Within DFT-r2SCAN, AgIrCa2C (space group P4/mmm, no. 123) is found to have a states at Fermi level with spin-orbit coupling of 0.35 per eV per atom.
Within DFT-r2SCAN, Al3IrY4 (space group Pmm2, no. 25) is found to have a states at Fermi level with spin-orbit coupling of 0.74 per eV per atom and a cohesive energy with spin-orbit coupling of 4.77 eV/atom.
Within DFT-r2SCAN, MgPt4Zn8 (space group I4/mmm) is found to have a states at Fermi level with spin-orbit coupling of 0.31 per eV per atom and a cohesive energy with spin-orbit coupling of 3.05 eV/atom.
Within r2SCAN+rVV10, Th2GeSe (space group R-3m) is found to have a states at Fermi level with spin-orbit coupling of 0.60 per eV per atom.
Within r2SCAN+rVV10, Y4SnTe3 (space group I4/mmm) is found to have a states at Fermi level with spin-orbit coupling of 0.39 per eV per atom.
Ti5AlSb3 (space group P63/mcm) was studied in DFT-r2SCAN, where its states at Fermi level with spin-orbit coupling equals 0.57 per eV per atom.
IrPb2NaO6 (space group R3, no. 146) was studied in DFT-r2SCAN, where its states at Fermi level with spin-orbit coupling equals 0.37 per eV per atom.
Pt3PdCo2 (space group P4/mmm, no. 123) was studied in DFT-r2SCAN, where its states at Fermi level with spin-orbit coupling equals 0.80 per eV per atom.
Within DFT-r2SCAN, HfTa5Nb4 (space group P4/mmm) is found to have a states at Fermi level with spin-orbit coupling of 1.34 per eV per atom and a cohesive energy with spin-orbit coupling of 6.87 eV/atom.
Within DFT-r2SCAN, Ti4HfSe8 (space group R-3m, no. 166) is found to have a states at Fermi level with spin-orbit coupling of 0.46 per eV per atom.
Within r2SCAN+rVV10, PdCo5Te12 (space group C2/m, no. 12) is found to have a states at Fermi level with spin-orbit coupling of 0.44 per eV per atom.
Al10Fe2Th (space group Cmcm, no. 63) was studied in DFT-r2SCAN, where its states at Fermi level with spin-orbit coupling equals 0.21 per eV per atom.